First-principles data

hybrid DFT (HSE06) run on MgAl2GeN4 (space group I-42m, #121) finished: computed direct band gap = 4.73 eV, computed SOC-corrected band gap = 4.73 eV
hybrid DFT (HSE06) run on Mg2HgZn2S5 (space group C2, #5) finished: computed direct band gap = 3.04 eV
hybrid DFT (HSE06) run on Tl2PbAuBr6 (space group P-1, #2) finished: computed direct band gap = 0.97 eV, computed SOC-corrected band gap = 0.77 eV
hybrid DFT (HSE06) run on Li3LaI6 (space group C2/m) finished: computed direct band gap = 4.09 eV
DFT (r2SCAN) run on Sm4HoN5 (space group I4) (remark: 4f levels left out) finished: computed direct band gap = 0.45 eV
hybrid DFT (HSE06) run on CsRbOs2O8 (space group C2/m, #12) finished: computed direct band gap = 1.50 eV
HSE06+D3 run on HgGa4As4S (space group Cm, #8) finished: computed direct band gap = 1.33 eV, computed SOC-corrected band gap = 1.25 eV, mass density = 5.98 g/cm^3, ΔE vs. competing phases = 15 meV per atom
hybrid DFT (HSE06) run on K2AlHF4 (space group P4/mmm, #123) finished: computed direct band gap = 7.83 eV, mass density = 2.35 g/cm^3, ΔE vs. competing phases = 12 meV per atom
GW (G₀W₀@r²SCAN) run on Be2Sn2As3P (space group C2, #5) finished: computed direct band gap = 1.74 eV, Z_VBM = 0.78, quasiparticle weight at the conduction band minimum = 0.79, computed SOC-corrected band gap = 1.45 eV, computed direct band gap with SOC = 1.65 eV
hybrid DFT (HSE06) run on RbTlIn2Br8 (space group I-4, #82) finished: computed direct band gap = 4.06 eV, computed SOC-corrected band gap = 3.80 eV, computed direct band gap with SOC = 3.90 eV
hybrid DFT (HSE06) run on Ca4Al6WO16 (space group I-4, #82) finished: computed direct band gap = 5.70 eV, computed SOC-corrected band gap = 5.70 eV, computed direct band gap with SOC = 5.70 eV
hybrid DFT (HSE06) run on CaV(BO3)2 (space group P-1) finished: computed direct band gap = 2.73 eV